Calculated properties

We ran r2SCAN+U on Na2CeCo3F12 (R-3m) and found that its cell volume (hexagonal axes) is 857.5 Å³ and its number of atoms in the cell is 54.
When RbEuZnS3 (Cmcm) is calculated with r2SCAN+rVV10, the conventional cell volume (Z = 4) is 627.6 Å³ and the volume per atom is 26.15 Å³.
When Hf3Ti3BBi2 (P-62m) is calculated with r²SCAN, the unit cell volume (Z = 1) is 171.3 Å³.
We ran r²SCAN on VPtB (Cmcm) and found that its volume of the conventional unit cell (12 atoms) is 134.3 Å³ and its volume per atom is 11.19 Å³.